Simulation summary

Calculations on Sr<sub>3</sub>YIrO<sub>6</sub> (#167) with r²SCAN yield a 1D RMS atomic displacement (Ir, 0 K) of 2.6 pm and a 1D RMS atomic displacement (Ir, 300 K) of 5.6 pm.